DFT results

## MgPd$_6$Al in P4/mmm, no. 123
hybrid DFT (HSE06) results
lowest optical phonon at the zone centre (negative if imaginary): 86.72 cm⁻¹

## Sr$_2$YCoO$_6$ in I4/mmm, no. 139
r²SCAN+U results
nearest neighbours (Co–O): 1.78 Å
nearest neighbours (Y–O): 2.16 Å
nearest neighbours (Sr–O): 2.83 Å

## barium metasilicate in P$\bar{1}$, no. 2
DFT (r2SCAN) results
shear modulus: 25 GPa
Young's modulus: 66 GPa

## Na2CeSbS4 in P2/m
DFT (r2SCAN) results
electrons per atom (filled shells, Ce 5d): 1.8
electrons per atom (filled shells, Ce 4f): 1.2
band centre from the valence band top (filled shells, Ce 4f): -0.31 eV
electrons per atom (filled shells, Sb 5s): 1.9
band centre from the valence band top (filled shells, Sb 5s): -8.90 eV
electrons per atom (filled shells, Sb 5p): 2.2

## Y3Ge5 on InAs(001)
DFT (r2SCAN) results
interface energy: -0.06 J/m²

## lead tetragermanate in C2, no. 5
DFT (r2SCAN) results
elastic constant (C46): -15.9 GPa

## CoNi$_4$Pt$_7$ in P$\bar{1}$, no. 2
DFT (r2SCAN) results
nearest neighbours (Ni–Pt): 2.60 Å
nearest neighbours (Co–Pt): 2.65 Å

## C$_3$H$_3$CsN$_2$O$_3$S in P2$_1$/c, no. 14
r²SCAN+rVV10 and r²SCAN results
hole Frohlich coupling: 24.4
mean longitudinal polar phonon: 27 meV